Computed values

r2SCAN run on AlV3O9 (space group C2/c) finished: elastic constant (C11) = 85.6 GPa, elastic constant (C12) = 37.2 GPa, elastic constant (C13) = 16.5 GPa, elastic constant (C22) = 110 GPa, elastic constant (C23) = 35.6 GPa, elastic constant (C33) = 83.5 GPa
r2SCAN+rVV10 run on Ga₂CuLiTe₄ (space group I4̄) finished: elastic constant (C11) = 61.1 GPa, elastic constant (C12) = 33.4 GPa, elastic constant (C13) = 35.3 GPa, elastic constant (C33) = 62.6 GPa, elastic constant (C44) = 27.0 GPa, elastic constant (C66) = 27.6 GPa
r2SCAN+rVV10 run on Se₂S (space group C2) finished: elastic constant (C44) = 16.4 GPa, elastic constant (C55) = 20.6 GPa, elastic constant (C66) = 5.1 GPa, elastic constant (C15) = -9.8 GPa, elastic constant (C25) = 7.6 GPa, elastic constant (C35) = 0.8 GPa
r2SCAN run on Ir₅CoW₂ (space group Amm2) finished: elastic constant (C44) = 185 GPa, elastic constant (C55) = 154 GPa, elastic constant (C66) = 168 GPa
r2SCAN run on In₃PdSr₂ (space group Cm) finished: elastic constant (C46) = 6.5 GPa
r2SCAN run on PdHo₂BaO₅ (space group P4/mbm) finished: elastic constant (C11) = 226 GPa, elastic constant (C12) = 127 GPa, elastic constant (C13) = 89.9 GPa, elastic constant (C33) = 309 GPa, elastic constant (C44) = 69.2 GPa, elastic constant (C66) = 85.1 GPa
r2SCAN+U run on V₃SnO₉ (space group Cc) finished: elastic constant (C46) = 1.2 GPa
r2SCAN run on 9R perovskite BaSiO₃ finished: elastic constant (C11) = 276 GPa, elastic constant (C12) = 100 GPa, elastic constant (C13) = 43.9 GPa, elastic constant (C33) = 425 GPa, elastic constant (C44) = 76.5 GPa, elastic constant (C14) = -10.1 GPa
r2SCAN+rVV10 run on In₂LaSr₂Sb₄ (space group C2/m) finished: elastic constant (C44) = 7.8 GPa, elastic constant (C55) = 14.8 GPa, elastic constant (C66) = 14.5 GPa, elastic constant (C15) = 4.2 GPa, elastic constant (C25) = 1.6 GPa, elastic constant (C35) = 0.0 GPa
r2SCAN run on Pd₈Rh (space group I4/mmm) finished: elastic constant (C11) = 294 GPa, elastic constant (C12) = 116 GPa, elastic constant (C13) = 161 GPa, elastic constant (C33) = 247 GPa, elastic constant (C44) = 94.5 GPa, elastic constant (C66) = 47.1 GPa
r2SCAN run on SrCuCrS3 (space group P21/m) finished: elastic constant (C44) = 40.1 GPa, elastic constant (C55) = 34.2 GPa, elastic constant (C66) = 54.0 GPa, elastic constant (C15) = -12.8 GPa, elastic constant (C25) = -3.1 GPa, elastic constant (C35) = 10.1 GPa
r2SCAN run on InCr5S8 (space group C2/m) finished: elastic constant (C44) = 36.3 GPa, elastic constant (C55) = 35.1 GPa, elastic constant (C66) = 38.5 GPa, elastic constant (C15) = 5.8 GPa, elastic constant (C25) = 8.6 GPa, elastic constant (C35) = 15.1 GPa